| compound | space group | theory | result |
|---|---|---|---|
| Au2Cu | I4/mmm, No. 139 | LDA | unit-cell volume 89.73 Å³; number of atoms in the cell 6; volume per atom 14.96 Å³ |
| PbGeSi6 | Cm, No. 8 | SG4 | cell volume 353.5 Å³; number of atoms in the cell 16 |
| CuIn3N2S2 | P-4m2, No. 115 | r2SCAN+SOC | unit cell volume (Z = 1) 145.5 Å³; volume per atom 18.18 Å³ |
| RbRu2Ge2 | Fddd, No. 70 | GGA-PBE | unit cell volume (Z = 8) 891.4 Å³; volume per atom 22.29 Å³ |
| Ba(O2)5 | P4/mmm, No. 123 | r2SCAN+rVV10 | volume of the unit cell (11 atoms) 193.9 Å³; volume per atom 17.63 Å³ |
| ZrSnS2Se2 | C2 | GGA-PBE | volume of the conventional unit cell (12 atoms) 398.3 Å³; volume per atom 33.19 Å³ |
| Li3ZnGaGe4 | P63mc, No. 186 | GGA-PBE | unit cell volume 324.2 Å³; number of atoms in the cell 18 |
| RbB2F7 | C2, No. 5 | r²SCAN | cell volume 318.4 Å³; number of formula units Z 2 |
| ZrPd2O6 | P-31m, No. 162 | GGA-PBEsol | cell volume 100.6 Å³; number of formula units Z 1 |
| L1₂-ordered Pt3Ag | - | GGA-PBEsol | unit cell volume (4 atoms) 61.04 Å³ |
| TbIrAl4Si2 | P4/mmm | GGA-PBE | volume of the unit cell (8 atoms) 143.4 Å³ |
| Y2ZnS4 | Fd-3m | r2SCAN+rVV10 | conventional cell volume 1308 Å³; number of atoms in the cell 56 |